Compound, Space group, Functional, Remark, Result
wolframite-type nickel molybdate, -, HSE, without scattering by spins, "lattice contribution to the a-axis thermal conductivity at room temperature (HSE06 + BTE) 6.11 W/m·K; κL along b at room temperature (BTE, HSE06) 4.43 W/m·K; HSE06 κph(300 K) along the crystallographic c axis from the Peierls–Boltzmann equation 9.63 W/m·K; orientation-averaged phonon thermal conductivity at room temperature excluding phonon-isotope scattering (BTE with the HSE06 hybrid functional) 6.81 W/m·K; largest principal value of the lattice thermal conductivity tensor at room temperature (HSE06, phonon BTE) 9.66 W/m·K"
lithium thulium sulfide Li3TmS3, No. 148, HSE, -, "lattice contribution to the a-axis thermal conductivity at room temperature (HSE06 + BTE) 3.89 W/m·K; κL along b at room temperature (BTE, HSE06) 3.89 W/m·K; HSE06 κph(300 K) along the crystallographic c axis from the Peierls–Boltzmann equation 3.45 W/m·K; HSE06 BTE mean free path Λ50 at 50% thermal conductivity accumulation at room temperature 61.8 nm; orientation-averaged phonon thermal conductivity at room temperature excluding phonon-isotope scattering (BTE with the HSE06 hybrid functional) 3.77 W/m·K; Γ_4ph/Γ_total of heat-carrying modes (300 K, BTE, HSE06) 4.0 %"